{"formula": "LiTl2Pu3O12", "sg": "C2/m", "xc": "r²SCAN+U", "magnetization M [μ_B/atom]": 0.1}
{"formula": "iron bismuth fluoride (FeBi₂F₈)", "sg": "C2/m", "case": "(001) in-plane biaxial strain of +1%", "xc": "PBEsol+U+SOC", "magnetization M [μ_B/atom]": 0.4}